Simulation summary

Task: estimate the GFN1-xTB (tight binding) result for Ag5FI4 [I4/mmm].
Answer: unit-cell volume 561.3 Å³ and number of formula units Z 2

Task: estimate the r2SCAN meta-GGA result for Zn8Pd4Ca [I4/mmm].
Answer: unit cell volume 410.8 Å³ and number of atoms in the cell 26

Task: estimate the DFT (PBEsol) result for Hf4Ti2SiGe3 [Cm].
Answer: unit cell volume (20 atoms) 351.9 Å³

Task: estimate the r2SCAN+U result for NbCu6O8 [F222].
Answer: unit cell volume (60 atoms) 762.6 Å³ and volume per atom 12.71 Å³

Q: What does EAM (force field) give for Al2AuPd [Fm-3m]?
A: The volume of the conventional unit cell (Z = 4) is 268.9 Å³.

Q: What does PET-MAD-S 1.6 (machine-learned potential) give for Sn2AuPd2 [P3m1]?
A: The volume of the conventional unit cell (5 atoms) is 98.19 Å³.

Task: estimate the DFT (PBEsol) result for Al3AgMn2 [P4/mmm].
Answer: unit cell volume (6 atoms) 82.45 Å³

Task: estimate the r2SCAN+rVV10 result for ErTbI6 [C2].
Answer: unit-cell volume 674.4 Å³ and number of atoms in the cell 16

Q: What does r2SCAN meta-GGA give for SnNbTi2 [Ama2]?
A: The unit cell volume is 290.0 Å³, the number of formula units Z is 4 and the volume per atom is 18.13 Å³.

Q: What does r2SCAN meta-GGA give for HoCuPb [P63mc]?
A: The unit-cell volume (6 atoms) is 134.4 Å³.

Task: estimate the optB86b-vdW result for BiInSe3 [R-3m].
Answer: unit-cell volume (hexagonal axes) 817.8 Å³, number of atoms in the cell 30 and volume per atom 27.26 Å³

Q: What does r2SCAN+rVV10 give for ErSeI [Pmmn]?
A: The unit cell volume (Z = 2) is 204.7 Å³.